Simulation summary

According to DFT (r2SCAN), As1 Ni1 Rh1 [P4/nmm] (remark: metallic, and in good metals electrons carry most of the heat) has an electronic thermal conductivity by Wiedemann Franz at 300 K of 54 W/(m K), a bulk over shear modulus of 2.91, a longitudinal sound speed of 5.50 km/s, a transverse sound speed of 2.67 km/s, a mean sound speed of 3.00 km/s, a Debye temperature of 379 K and a minimum lattice thermal conductivity of 1.1 W/(m K).
According to DFT (r2SCAN), Al6 Co1 Sr1 [P4/mmm] (remark: metallic, and in good metals electrons carry most of the heat) has an electronic thermal conductivity by Wiedemann Franz at 300 K of 47 W/(m K), a bulk over shear modulus of 1.56, a longitudinal sound speed of 6.57 km/s, a transverse sound speed of 3.86 km/s, a mean sound speed of 4.28 km/s, a Debye temperature of 478 K and a minimum lattice thermal conductivity of 1.1 W/(m K).